Simulation summary

According to AMSET without the carriers' screening of phonons (r2SCAN's bands fitted to HSE06's, with spin-orbit coupling), the cadmium zinc telluride Cd2ZnTe3 (Cc, no. 9) has an AMSET-calculated hole mobility μh at room temperature of 63 cm²/Vs, a maximum p-type power factor at room temperature from AMSET of 7.5 μW/(cm K²), a Seebeck coefficient calculated with AMSET at room temperature and a hole concentration of 10¹⁹ cm⁻³ of 271 μV/K, a dimensionless figure of merit at room temperature, optimized over hole concentration, for an assumed phonon thermal conductivity of 0.19, a second-best-axis μp at room temperature computed with AMSET of 64 cm²/Vs and a 1/τ_POP (holes, pure crystal, 300 K) of 52.8 per ps.